Computed values

At the DFT (r2SCAN) level, BaNiUS$_3$ (space group Cmcm) shows a first-neighbor distance r(Ni–S) of 2.29 Å, a first-neighbor distance r(U–S) of 2.68 Å and a first-neighbor distance r(Ba–S) of 3.13 Å.
According to DFT (r2SCAN), TlBa$_2$LaTi$_4$O$_{12}$ (space group Amm2) has a mean atomic volume of 12.9 A^3/atom.
At the DFT (r2SCAN) level, NbCuGeSi (space group P4/nmm) shows an unscreened intraband plasma energy of 2.00 eV, a lowest principal unscreened plasma frequency of 1.95 eV, a lowest volume plasmon energy E$_p$ of 19.22 eV, a solar energy absorption of an opaque layer of 47 %, a visible light transmittance of a 10 nm film of 16 % and an energy width ΔE of the hyperbolic window of 0.00 eV.
At the DFT (r2SCAN) level, CaLa$_2$Ni$_4$Ga$_2$ (space group C2/m) shows a G of 24.2 GPa, a Young's modulus E of 66.2 GPa, a Poisson ratio of 0.36, a ρ of 6.63 g/cm^3, a K of 80.4 GPa and an elastic anisotropy (universal index) of 1.8.
According to DFT (r2SCAN), Sr$_2$Ga$_2$Si (space group C2/m) has a G of 32.2 GPa, a Young's modulus E of 77.8 GPa, a Poisson ratio of 0.21, a ρ of 4.29 g/cm^3, a K of 43.1 GPa and an elastic anisotropy (universal index) of 0.96.
At the DFT (r2SCAN) level, Ca$_2$HfZrO$_6$ (space group P2$_1$/c) (600 K) shows a phonon frequency below which 50% of the heat is carried for a grain size of 100 nm of 78 cm⁻¹ and a phonon frequency below which 90% of the heat is carried for a grain size of 100 nm of 338 cm⁻¹.
At the DFT (r2SCAN) level, Zr$_4$RuBi$_2$ (space group I4/mcm) shows a D(E$_F$) of 0.78 per eV per atom.
According to DFT (r2SCAN), LaHgTc$_2$O$_8$ (space group P-3m1) has a magnon bandwidth of 246 meV.